Simulation summary

crystal & symmetry & case & method & remark & result \\
\hline
MgZnTeSe & R3m & N on Te's site & HSE06 hybrid DFT & - & transition level above valence band (0/-1) 0.11 eV; transition level below conduction band (0/-1) 2.43 eV \\
hexagonal La2O3 & P-3m1 & F on O's site next to a vacancy of O & r2SCAN meta-GGA & - & transition level above valence band (+3/+2) 2.77 eV; transition level above valence band (+2/+1) 3.45 eV; transition level above valence band (+1/-1) 3.98 eV; transition level above valence band (-1/-2) 4.14 eV \\
amorphous Si3N4 & - & interstitial Ru, mean over sites & HSE06 hybrid DFT & this method failed its lab check in oxides; a learned potential made the glass & transition level above valence band (+2/+1) 1.14 eV; transition level below conduction band (+2/+1) 3.07 eV; transition level above valence band (+1/0) 2.03 eV; transition level below conduction band (+1/0) 2.18 eV \\
O24Ti7Zr5 & No. 7 & oxygen self-interstitial (O_i) & HSE06 hybrid DFT & - & transition level above valence band (+4/+2) 0.40 eV; transition level below conduction band (+4/+2) 4.43 eV; transition level above valence band (+2/0) 1.19 eV; transition level below conduction band (+2/0) 3.65 eV; transition level above valence band (0/-2) 2.38 eV; transition level below conduction band (0/-2) 2.45 eV \\